Calculated properties

compound	space group	functional	remark	result
indium pyrosilicate (In2Si2O7)	C2/m, no. 12	r²SCAN	-	net magnetic moment 0.00 μB/formula unit
As2 Fe1 Na1 O6	R3, no. 146	v2-sregTM	not the ground state	net magnetic moment 5.00 μB per formula unit
Ac1 Mn1 O6 Te1	P312, no. 149	HSE06	another spin order may be lower	magnetic moment 4.00 μB/formula unit
Ag2 Hg1 S1 Se3 Si1	Pmn2_1, no. 31	r2SCAN+rVV10	-	net moment 0.00 μB/formula unit
Cd2 O4 V1	C2/m, no. 12	HSE06	another spin order may be lower	net magnetic moment 1.00 μB/formula unit
TlSbS2	R-3m	optB86b-vdW	-	total magnetic moment per formula unit 0.00 μB
CoIr3Ga2Al2	Pn-3m	r²SCAN	the magnetic order is undecided	net moment per formula unit 0.00 μB
Cu3 Fe2 Ge1	P6_3/mmc, no. 194	MS2	another spin order may be lower	total magnetic moment 5.39 μB/formula unit
Bi3 F59 H1 Y17	Pm, no. 6	r²SCAN	-	magnetic moment per formula unit 0.00 μB
In1 Pt4 Sb3	P6_3/mmc, no. 194	revTPSS	-	net magnetic moment 0.00 μB per formula unit
Pd6 Ti1 Y2	P6/mmm, no. 191	HISS	doubtful; another spin order may be lower	total spin moment 1.13 μB/formula unit
Cu2 Ge1 O4	C2/c, no. 15	N12	-	total spin moment 0.00 μB per formula unit
Eu1 Na2 O3	C2/c, no. 15	r²SCAN	-	total magnetic moment 5.00 μB per formula unit
Ni2PtPd	P4/mmm	GGA-PBEsol	-	total magnetic moment per formula unit 2.24 μB
Fe1 Li1 O4 Ti1	Pnma, no. 62	r2SCAN+U	-	net magnetic moment 0.00 μB per formula unit
CuGeSiO5	P21/c	r2SCAN+U+rVV10	-	total spin moment 0.00 μB per formula unit
Mg2 P2 Zn1	P3m1, no. 156	r²SCAN	-	net moment 0.00 μB/formula unit
Ag1 Cs1 Pa1 Sb1 Se2	Cmcm, no. 63	r²SCAN	-	total magnetic moment per formula unit 0.00 μB
Ba2 In2 Pd3 Pt1 Tl2	C2, no. 5	r²SCAN	-	total magnetic moment per formula unit 0.00 μB
Cu1 In2 O4	Fd-3m, no. 227	GGA-PBEsol	another spin order may be lower	net moment 1.00 μB/formula unit
Co1 Si1 W1	P4_122, no. 91	r²SCAN	-	net moment per formula unit 0.9 μB
F3 In1 N1 Ta1	Cmc2_1, no. 36	HSE06	-	magnetic moment 0.00 μB per formula unit
TlThSbO6	P312	r2SCAN+rVV10	-	magnetic moment per formula unit 0.00 μB
Co3 Fe4 Ni1	Cmmm, no. 65	LDA	another spin order may be lower	total spin moment per formula unit 16.86 μB